| formula | space group | case | method | remark | result |
|---|---|---|---|---|---|
| IrSbP | P2_1/c | - | LDA | doubtful | m_e* 0.50 m_0 |
| AgCu19 | P-1 | neutral Cu vacancy (site 3 of 10), 40-atom cell | r²SCAN | - | electronic density of states near the Fermi level (within about 0.4 eV) 0.285 states/eV per atom |
| orthorhombic Ca3AsN | - | La_Ca center, site 4c at 0.01 0.25 0.04, in the growth that favours it most | r²SCAN with HSE06 band edges | further charges may be stable | formation energy at the VBM for charge state +1 -1.15 eV; formation energy at the VBM for charge state -1 2.54 eV |
| K2MgC2O6 | R-3m | - | PBEsol0 | - | computed E_g 6.90 eV |